Crystal; Space group; Case; Theory; Remark; Result
Y4C5; Pbam; dilute boron incorporated on the carbon sublattice (B_C); DFT-r2SCAN; -; "enthalpy of solution at saturation 0.80 eV; volume change 3.7 Å³ per solute atom"
Sn7Rh12Sr2; P-6; (12-31) face; DFT-PBEsol; -; specific surface energy 1.45 J m-2
CGeSi4; P3m1; -; DFT-HSE06; -; lowest Γ-point phonon frequency excluding acoustic modes (imaginary reported as negative) 71.32 cm^-1
DyPo; R-3m; -; DFT-r2SCAN; -; "electronic DOS in a window of about ±0.4 eV centered on the Fermi energy 2.226 states/eV per atom; largest atomic spin magnetic moment 4.226 μB"
Al2Ti6O; Fm-3m; -; DFT-r2SCAN; -; "shear modulus of elasticity 63 GPa; Young's modulus (Y) 165 GPa"
Sr2CuInO3Se; P4/nmm; -; DFT-r2SCAN; -; electron effective mass m* 0.23 m0
Mn3Ni0.75Cu0.25N; Pm-3m; random mixed crystal; DFT-r2SCAN; -; "mean first-shell distance R for Mn–Ni pairs 2.75 Å; mean first-shell distance R for Mn–Cu pairs 2.78 Å"
Mg2BaSi2; I4/mmm; -; DFT-r2SCAN; -; ħω_max 45 meV
P-4m2 Si3Ge(112) [diamond structure (110)] on P-4m2 AlGaAs2(100) [zincblende (110)], fit 2; -; -; r²SCAN+rVV10; -; "work of separation 2.37 J m-2; minimum film–substrate interatomic distance 2.40 Å; interface dipole energy 0.41 eV"
Ta4InBi3O16; P1; conduction-band electrons; r²SCAN + spin-orbit coupling; -; "S at carrier concentration 1e+18 cm⁻³ and T = 600 K -707 μV K⁻¹; S at carrier concentration 1e+19 cm⁻³ and T = 600 K -508 μV K⁻¹; S at carrier concentration 1e+20 cm⁻³ and T = 600 K -311 μV K⁻¹; S at carrier concentration 1e+21 cm⁻³ and T = 600 K -118 μV K⁻¹"
MgCdHg3S5; R3m; (11-20) surface, 6.2 Å film; DFT-HSE06; -; calculated band gap 2.24 eV
KPt2Se3; R-3m; at 600 K; r²SCAN+rVV10; -; "v_median of heat carriers along the axis of smallest κ 0.82 km/s; median phonon lifetime (heat-carrying modes, minimum-κ direction) 19 ps"
NbGaSr2O6; I4/m; fluorine incorporated on the oxygen sublattice (F_O), site 8h at 0.22 0.28 0; r²SCAN with HSE06 band edges; further charges may be stable; emission FWHM at 300 K for hole capture in charge state 0 0.69 eV
Ti2S3; C2/m; (131) face, outermost layer Ti2S3, subsurface Ti2S3; DFT-r2SCAN; -; work function φ 4.50 eV
SnGeAs2; I-42d; -; DFT (LDA); -; volume per atom 23.4 Å³/atom
B4 MgS; -; -; DFT-HSE06; -; calculated band gap 4.57 eV